Simulation summary

Task: estimate the r2SCAN+D4 result for monoclinic As2SeS2 (P21, No. 4).
Answer: total magnetic moment 0.00 μB/formula unit

Q: What does HSE06 give for stannite CuZn2GaSe4 (I-42m, No. 121)?
A: The total magnetic moment is 0.00 μB/formula unit.

Task: estimate the r2SCAN-L result for hexagonal Co3Ni (P-6m2, No. 187).
Answer: total magnetic moment 5.73 μB/formula unit

Q: What does r2SCAN give for Co2UN2 (Pmmn) (remark: the magnetic order is undecided)?
A: The total magnetic moment is 2.86 μB/formula unit.

Q: What does r2SCAN give for BaRhSn (P213)?
A: The total magnetic moment is 0.00 μB/formula unit.

Task: estimate the r2SCAN+U+rVV10 result for monoclinic RbCoCl4 (C2/c, No. 15).
Answer: total magnetic moment 2.00 μB/formula unit

Q: What does TPSS give for monoclinic MnPtS2 (C2/m, No. 12)?
A: The total magnetic moment is 0.00 μB/formula unit.

Task: estimate the r2SCAN result for CuF (I4/mmm).
Answer: total magnetic moment 0.08 μB/formula unit